[r2SCAN] CaPd5In2 (space group I4/mmm): energy above hull = 62 meV/atom, cohesive energy = 4.00 eV/atom, states at Fermi level = 0.36 per eV per atom, unenhanced Sommerfeld coefficient = 6.72 mJ/(mol K²), density = 9.54 g/cm³